FeBSe3 [C2/m]; r2SCAN; cell volume V (20 atoms) 387.6 Å³; volume per atom 19.38 Å³
Ba8P5At [I-4]; r²SCAN+rVV10; unit cell volume 967.7 Å³; number of atoms in the cell 28; volume per atom 34.56 Å³
NaPbSb [P63mc]; PBEsol; unit cell volume (6 atoms) 189.2 Å³; volume per atom 31.53 Å³
ZnMgSe2 [P6_3mc]; PET-MAD-S 1.6 (machine-learned potential); volume of the conventional unit cell 196.2 Å³; number of formula units Z 2
Ag2Mg2Sr3As4 [P-3m1]; PET-MAD-S 1.6 (machine-learned potential); unit-cell volume (11 atoms) 275.2 Å³
Li2BiNbO6 [R3]; PBEsol; conventional cell volume (hexagonal axes) 330.7 Å³; number of formula units Z 3; volume per atom 11.02 Å³
Rb3Sb2OCl10 [I4/mmm]; r²SCAN+rVV10; unit-cell volume 916.5 Å³; number of atoms in the cell 32
Fe2Pt6Au [C2/m]; r2SCAN; cell volume (Z = 2) 270.0 Å³
Mg9Zn2O11HF [R-3m]; r²SCAN+rVV10; unit-cell volume (hexagonal axes) 1329 Å³; number of formula units Z 6
HgNa2GeSe4 [I-42m]; r²SCAN+SOC; unit cell volume 393.9 Å³; number of formula units Z 2; volume per atom 24.62 Å³
Ti2AlAgO6 [C2/m]; r2SCAN; cell volume V 434.8 Å³; number of atoms in the cell 40
WSnCu6Se4S4 [Imm2]; r²SCAN+SOC; volume of the conventional unit cell (Z = 2) 674.0 Å³; volume per atom 21.06 Å³
OsNd2LiO6 [P2_1/c]; HSE06; unit-cell volume 242.4 Å³; number of atoms in the cell 20
Ge4SSe2Te [R3m]; r2SCAN; conventional cell volume (hexagonal axes) 580.0 Å³; number of atoms in the cell 24
Sr2AuGe [Amm2]; rev-vdW-DF2; conventional cell volume 239.5 Å³; number of formula units Z 2
elpasolite-type AlNaRb2F6; PBEsol; unit-cell volume 571.0 Å³; number of formula units Z 4